Computed values

BaIn (I4/mmm, no. 139) / DFT-r2SCAN (remark: metallic, and in good metals electrons carry most of the heat) / B/G: 1.89 / longitudinal elastic wave velocity (v$_{l}$): 2.81 km/s / transverse sound velocity: 1.57 km/s / average elastic wave velocity v$_{m}$: 1.75 km/s / Θ$_{D}$: 155 K / κ$_{ph}$,min: 0.30 W m-1 K-1
LaAu$_{2}$InAl (P4/nmm, no. 129) / DFT-r2SCAN (remark: metallic, and in good metals electrons carry most of the heat) / B/G: 3.04 / longitudinal elastic wave velocity (v$_{l}$): 3.68 km/s / transverse sound velocity: 1.76 km/s / average elastic wave velocity v$_{m}$: 1.98 km/s / Θ$_{D}$: 209 K / κ$_{ph}$,min: 0.50 W m-1 K-1
Sc$_{6}$MnAl$_{2}$ (P$\bar{6}$2m, no. 189) / DFT-r2SCAN (remark: metallic, and in good metals electrons carry most of the heat) / B/G: 1.94 / longitudinal elastic wave velocity (v$_{l}$): 5.91 km/s / transverse sound velocity: 3.27 km/s / average elastic wave velocity v$_{m}$: 3.64 km/s / Θ$_{D}$: 389 K / κ$_{ph}$,min: 0.89 W m-1 K-1
Nd3NS3 (Pnma) / DFT-r2SCAN / B/G: 1.86 / longitudinal elastic wave velocity (v$_{l}$): 4.33 km/s / transverse sound velocity: 2.42 km/s / average elastic wave velocity v$_{m}$: 2.70 km/s / Θ$_{D}$: 281 K / κ$_{ph}$,min: 0.63 W m-1 K-1